First-principles data

| compound | space group | theory | Fermi-level density of states [per eV per atom] |
|---|---|---|---|
| MgTi3Pt4 intermetallic | Pmma, no. 51 | r2SCAN meta-GGA | 0.55 |
| yttrium palladium copper germanide (Y2Pd3CuGe4) | P-4m2, no. 115 | r2SCAN meta-GGA | 0.39 |
| hafnium copper silicide (HfCuSi) | Pnma, no. 62 | r2SCAN meta-GGA | 0.39 |
| zirconium aluminum antimonide (Zr5Al2Sb) | I4/mcm, no. 140 | r2SCAN meta-GGA | 0.97 |
| ordered LaPdSb0.5P0.5 | P-6m2, no. 187 | r2SCAN meta-GGA | 0.28 |
| calcium gold silicide (CaAu2Si) | Cmcm, no. 63 | r2SCAN meta-GGA | 0.41 |
| strontium gold gallium phosphide (Sr2AuGaP) | P21/m, no. 11 | r²SCAN+rVV10 | 0.34 |
| LaMgBi2 intermetallic | P4/nmm, no. 129 | r²SCAN+rVV10 | 0.36 |
| Mn2Pt3Zn intermetallic | P4/mmm, no. 123 | r2SCAN meta-GGA | 0.20 |
| MnFe14Zn intermetallic | Cmmm, no. 65 | r2SCAN meta-GGA | 0.72 |
| Fe2RhPd2Pt intermetallic | Pmc21, no. 26 | r2SCAN meta-GGA | 0.48 |
| RhCaGeSi2 | I4mm, no. 107 | r2SCAN meta-GGA | 0.37 |